Calculated properties

| crystal | symmetry | method | result |
|---|---|---|---|
| V₂Co₂Ir₂ZnAl | No. 115 | r2SCAN | 3d orbital population per V atom (occupied states) 3.9; occupied V 3d band centre relative to E_F -2.69 eV; 3d orbital population per Co atom (occupied states) 7.8; occupied Co 3d band centre relative to E_F -2.48 eV; 5d orbital population per Ir atom (occupied states) 8.1; occupied Ir 5d band centre relative to E_F -3.79 eV |
| La₄CoGa₁₂ | No. 229 | r2SCAN | 4s orbital population per Ga atom (occupied states) 1.1; occupied Ga 4s band centre relative to E_F -5.79 eV; 4p orbital population per Ga atom (occupied states) 1.9; occupied Ga 4p band centre relative to E_F -2.85 eV |